{"formula": "K6ZnF12", "sg": "R-3, no. 148", "xc": "r2SCAN meta-GGA", "net magnetization [μ_B/atom]": 0.2}
{"formula": "BaFeS2O8", "sg": "P-3m1", "case": "+1.5% uniaxial strain along [0001]", "xc": "HSE06 hybrid DFT", "atomic volume [A^3/atom]": 15}
{"formula": "Ca3V2Cu2P4", "sg": "P-3m1", "xc": "r2SCAN+SOC", "orbital moment per V atom (M ∥ c) [μ_B]": -0.014, "orbital contribution to the V magnetic moment with spins oriented along the a axis [μ_B]": -0.020}
{"formula": "K5YbMo4O16", "sg": "C2/c, no. 15", "xc": "r2SCAN meta-GGA", "Yb local moment [μ_B]": 0.94}
{"formula": "BaTcF6", "sg": "R-3, no. 148", "xc": "r2SCAN shifted to the HSE06 gap", "E_onset (direct absorption, α = 1/μm) [eV]": 5.93, "calculated onset energy in excess of the band gap Eg [eV]": 1.58, "E_onset (direct absorption, α = 10/μm) [eV]": 7.15, "α_direct at λ = 589 nm [per μm]": 0.00, "ideal PCE at 0.5 μm absorber thickness (direct transitions only) [%]": 0.0}
{"formula": "La2PdPtO6", "sg": "C2/m, no. 12", "xc": "r2SCAN shifted to the HSE06 gap", "index of refraction at 589 nm approximately perpendicular to the bc-plane": 2.48, "refractive index along the b axis at 589 nm": 2.60, "n (λ = 589 nm, E at 8° to c)": 2.65}
{"formula": "Sc3ZnGa3Ge2", "sg": "P-62m, no. 189", "xc": "r2SCAN meta-GGA", "shear modulus [GPa]": 45.2, "modulus of elasticity in tension [GPa]": 116, "Poisson's ratio σ": 0.29, "crystal density [g/cc]": 5.83, "bulk modulus (K) [GPa]": 91.5, "universal elastic anisotropy index": 0.06}
{"formula": "ScMoO2", "sg": "C2/c, no. 15", "xc": "G₀W₀@HSE06", "CBM spin splitting ΔE_CBM (G₀W₀/HSE06) [eV]": 0.00, "VBM spin splitting (G0W0, HSE06 starting point) [eV]": 0.00}
{"formula": "MgIn2IrO6", "sg": "R3", "xc": "r2SCAN meta-GGA", "Néel temperature [K]": 40, "MFA critical temperature Tc [K]": 50, "bandwidth of spin-wave excitations [meV]": 44, "maximum spin-wave velocity [km s⁻¹]": 11, "minimum spin-wave velocity [km s⁻¹]": 2.3}
{"formula": "Ta2NbAu", "sg": "P4/mmm", "xc": "r2SCAN meta-GGA", "volume-specific absorption cross-section σ_abs/V of a small sphere in H₂O (400–700 nm) [μm²/μm³]": 13, "volume-specific absorption cross-section σ_abs/V of a small sphere in H₂O (700–1350 nm) [μm²/μm³]": 4.4}
{"formula": "ZnGa3ON3", "sg": "P1, no. 1", "case": "Mn_Zn defect, site 1a at 0.49 0.5 0.5", "xc": "r2SCAN with HSE06 band edges", "ZPL energy for hole capture by the 0 charge state [eV]": 1.38, "lattice relaxation energy for hole capture by the 0 charge state [eV]": 0.53, "average phonon energy ⟨ħω⟩ for hole trapping at a defect of charge 0 [meV]": 61, "lower bound on the HR factor for hole capture at charge 0": 8.6, "classical activation energy for non-radiative capture of a hole by the defect with charge 0 [eV]": 0.35, "emission peak energy for radiative hole capture in charge state 0 [eV]": 0.85}
{"formula": "CeYbAl2O6", "sg": "Imm2, no. 44", "xc": "r2SCAN+U", "ΔEf [eV/atom]": -3.6}
{"formula": "C15 YFe2", "xc": "r2SCAN meta-GGA", "mean phonon frequency ⟨ω⟩ for Y atoms [cm⁻¹]": 143, "mean phonon frequency ⟨ω⟩ for Fe atoms [cm⁻¹]": 164}
{"formula": "Cr2MoF8", "sg": "C2/m, no. 12", "xc": "HSE06 hybrid DFT", "maximum absolute local magnetic moment on Cr (atomic-sphere integration) [μ_B]": 2.77, "maximum absolute local magnetic moment on Mo (atomic-sphere integration) [μ_B]": 1.73}
{"formula": "BiSbAlS4Br", "sg": "Cm", "case": "-2.4% biaxial strain in the (001) plane", "xc": "DFT-LDA", "E(ε) − E(0) [meV per atom]": 7.930, "mean in-plane normal stress in the tension-positive convention [GPa]": -2.336}
{"formula": "MnSc2Se4", "sg": "C2/m", "case": "at 600 K", "xc": "r2SCAN meta-GGA", "κ_lat [W/m-K]": 1.5, "kL (no isotope scattering) [W/m-K]": 1.5, "lattice thermal conductivity at a grain size of 100 nm [W/m-K]": 1.3, "lattice thermal diffusivity [mm²/s]": 0.84, "ρc_v [MJ/(m³ K)]": 1.77, "heat-capacity-weighted anharmonic linewidth (% of frequency)": 4.9}
{"formula": "Mg2ZnGa3", "sg": "Cm, no. 8", "xc": "r2SCAN meta-GGA", "Zn 3d orbital occupancy per atom": 10, "centre of gravity of the occupied Zn 3d states with respect to the Fermi energy [eV]": -7.74, "Ga 4s orbital occupancy per atom": 1.3, "centre of gravity of the occupied Ga 4s states with respect to the Fermi energy [eV]": -6.83, "Ga 4p orbital occupancy per atom": 3.0, "centre of gravity of the occupied Ga 4p states with respect to the Fermi energy [eV]": -3.37}
{"formula": "LaYAg2Sn2", "sg": "P3m1, no. 156", "case": "(10-12) facet, outermost layer half a layer of Ag, subsurface Sn", "xc": "r2SCAN meta-GGA", "work function φ [eV]": 4.0}
{"formula": "Hf2Ga2Al", "sg": "Fdd2", "xc": "r2SCAN meta-GGA", "remark": "metallic, and in good metals electrons carry most of the heat", "K/G": 1.65, "longitudinal sound velocity [km s⁻¹]": 4.86, "transverse elastic wave velocity vt [km s⁻¹]": 2.82, "vm [km s⁻¹]": 3.13, "TD [K]": 359, "minimum phonon thermal conductivity [W/m-K]": 0.87}
{"formula": "IrPSe", "sg": "Pmn21, no. 31", "xc": "r2SCAN meta-GGA", "electron effective mass m* [m_e]": 0.60}
{"formula": "K4BeP2", "sg": "Fdd2", "xc": "r2SCAN meta-GGA", "crystal density [g/cc]": 1.72, "decomposition energy (negative if stable) [meV per atom]": 41, "cohesive energy [eV/atom]": 2.47}
{"formula": "Li14Mn2Se9", "sg": "P-3", "xc": "r2SCAN meta-GGA", "separation of the two highest valence bands in the VBM spin channel [eV]": 0.02}
{"formula": "Cd3Zn3SSe5", "sg": "P1, no. 1", "case": "neutral S_i defect, 24-atom cell", "xc": "HSE06 hybrid DFT", "calculated largest energy gap near the Fermi level [eV]": 1.589, "calculated HOMO-LUMO energy gap ΔEHL [eV]": 1.589}
{"formula": "EuAl4", "sg": "I4/mmm", "xc": "r2SCAN meta-GGA", "average interband contribution to Im(ε) in the 800–2500 nm range": 31}